Formula; Symmetry; Functional; Result
perovskite BaZrS3; Pnma; SCAN; "cell volume V 501.8 Å³; number of atoms in the cell 20"
TiZrGe2Si2; F222; DFT (PBE); unit cell volume (24 atoms) 393.6 Å³
cotunnite (plumbous chloride); Pnma; SevenNet-0 (machine-learned potential); cell volume (Z = 4) 336.8 Å³
Cs2SF6; R3m; r²SCAN+rVV10; "unit cell volume (hexagonal axes) 526.5 Å³; number of formula units Z 3"
IrLiK2Cl6; I4/m; DFT (PBEsol); "unit cell volume 455.0 Å³; number of formula units Z 2"
CrBi2CuO6; C2/m; HSE06 hybrid DFT; "unit cell volume 241.2 Å³; number of formula units Z 2; volume per atom 12.06 Å³"
Sc2AgLiSe4; I-4; HISS; "unit cell volume 432.6 Å³; number of atoms in the cell 16"
AmFeMnBiO6; P2_1; r²SCAN+U; "unit-cell volume 235.2 Å³; number of formula units Z 2; volume per atom 11.76 Å³"
Nb2Ta3HfC3; P3m1; r2SCAN meta-GGA; unit cell volume (Z = 1) 128.3 Å³
MoBi2O6; I-42m; PET-OMat-S (machine-learned potential); cell volume V (Z = 2) 288.9 Å³
ErAl3(BO3)4; R32; r²SCAN0; "unit cell volume (hexagonal axes) 526.2 Å³; number of atoms in the cell 60"
Cu2PtAl3; Cmmm; r2SCAN meta-GGA; "cell volume 162.8 Å³; number of atoms in the cell 12"
NbV; Cmmm; r2SCAN meta-GGA; "unit cell volume 63.04 Å³; number of atoms in the cell 4"
BiSnLa; Cmcm; r2SCAN meta-GGA; "cell volume V 379.6 Å³; number of atoms in the cell 12"
ThCu2SrS4; C2/m; r2SCAN meta-GGA; volume of the unit cell (16 atoms) 384.0 Å³
BaTlSCl; R3m; DFT-LDA; "cell volume V (hexagonal axes) 372.9 Å³; number of formula units Z 3"
Lu8Fe2InGa5; I4/mmm; DFT (PBEsol); "volume of the unit cell (32 atoms) 632.3 Å³; volume per atom 19.76 Å³"
Bi2MgO6; P-31m; r²SCAN+D3(BJ)-ATM; "unit-cell volume 114.8 Å³; number of atoms in the cell 9"
taeniolite (Mg2LiKSi4O10F2); -; r²SCAN+rVV10; "cell volume V 462.4 Å³; number of formula units Z 2"
LiGaAl; P63/mmc; r2SCAN meta-GGA; "cell volume V 102.0 Å³; number of atoms in the cell 6"
Al2PbS4; I422; revTPSS; "volume of the unit cell 318.8 Å³; number of formula units Z 2; volume per atom 22.77 Å³"
SnGaRhNiLa; P4/nmm; r2SCAN meta-GGA; "unit-cell volume 195.0 Å³; number of atoms in the cell 10"
Zn2IrMg; P4/mmm; SevenNet-0 (machine-learned potential); unit-cell volume (Z = 1) 59.17 Å³
CuHfF6; R-3; DFT (PBEsol); conventional cell volume (hexagonal axes, Z = 3) 352.0 Å³
UCa2SrS6; R3; r²SCAN+rVV10; cell volume (hexagonal axes, Z = 3) 792.0 Å³
Al4Ni3Co; R3; DFT (PBEsol); "unit cell volume (hexagonal axes, Z = 3) 286.5 Å³; volume per atom 11.94 Å³"
AuKTe; P6_3/mmc; r2SCAN meta-GGA; cell volume (6 atoms) 187.9 Å³
C6H24Ba2N2NiO24; P-1; r²SCAN+U+rVV10; "conventional cell volume (59 atoms) 552.2 Å³; volume per atom 9.360 Å³"
CaMgCo4; F-43m; DFT (PBEsol); unit cell volume (24 atoms) 332.8 Å³
GaGeN2; P6_3/mmc; PET-OMat-S (machine-learned potential); "unit cell volume 98.58 Å³; number of formula units Z 2"
Cs4ZnHgCl8; Pm; PET-OMat-S (machine-learned potential); "volume of the conventional unit cell 544.4 Å³; number of formula units Z 1; volume per atom 38.89 Å³"
Ca5PdCu4; P4/mmm; DFT (PBEsol); conventional cell volume (10 atoms) 212.6 Å³